Computed values

Compound	Space group	Case	Functional	Remark	Lattice thermal conductivity along the a axis within a single 100 nm grain [W/m-K]	κ_L ∥ b (within one 100 nm grain) [W/m-K]	Intragrain lattice thermal conductivity along c for a grain size of 100 nm [W/m-K]
SnSr₂S₃F₂	Pnma	at 600 K	r²SCAN	-	1.2	0.81	0.91
Ca11Fe2N10	Cm	at 300 K	r²SCAN	-	3.1	2.1	1.5
MgTiO3	P-1	at 300 K	r²SCAN	-	11	9.1	5.5
monoclinic lutetium nickelate	-	at 300 K	r²SCAN+U	-	3.9	4.5	4.0
DyFeO₃ orthoferrite	-	at 300 K	r²SCAN+U	-	3.5	3.7	3.7
VYSe₄	P1̄	at 300 K	r²SCAN+rVV10	-	1.6	1.2	0.47
GaLaOS₂	Pca2₁	at 300 K	r²SCAN	-	3.8	1.4	4.6
K2Ca3Si3O10	C2/c	at 300 K	r²SCAN	-	1.7	1.2	1.4
Al₂C₃N₆	R3̄c	at 300 K	r²SCAN	-	9.5	9.5	13
GaPt₂Zr₂Sb	I4̄2d	at 300 K	r²SCAN	-	6.8	6.8	6.3
GaCo₂V₂Sb	I4̄2d	at 600 K	r²SCAN	-	5.5	5.5	4.5
VK₂As₂	Ibam	at 600 K	r²SCAN+rVV10	-	0.52	0.46	1.9
ZrMnBa₂Se₅	Cmc2₁	at 600 K	r²SCAN+rVV10	-	1.0	0.45	0.47
hydrophilite (calcium chloride)	-	at 300 K	r²SCAN+rVV10	-	2.0	2.3	2.4
defect chalcopyrite mercury gallium telluride	-	at 300 K	r²SCAN+rVV10	-	1.1	1.1	1.0
AlGaMgTeSe₃	P1	at 600 K	r²SCAN+rVV10	-	1.8	1.9	2.4
GaCrSnO6	P42nm	at 300 K	r²SCAN+U	-	4.8	4.8	4.5
lanthanum diselenide (LaSe₂)	P2₁/c	at 600 K	r²SCAN+rVV10	-	1.1	1.2	1.1
monoclinic scandium oxyfluoride	P2₁/c	at 300 K	r²SCAN	-	5.0	6.9	7.7
Be₂ZnTe₃	Cc	at 600 K	r²SCAN	-	4.2	3.7	4.3
SnFeCo₂O₆	R3	at 600 K	r²SCAN+U	-	4.2	4.2	4.6
InTeO₃F	P2₁/c	at 300 K	r²SCAN+rVV10	-	1.1	3.2	2.9
AgRbTe	P6₃/mmc	at 300 K	r²SCAN+rVV10	-	1.3	1.3	0.60
MnAsSe₄	C2/m	at 600 K	r²SCAN+rVV10	metallic, and in good metals electrons carry most of the heat; the lattice part leaves out scattering by electrons, so may be too high	0.56	5.0	5.0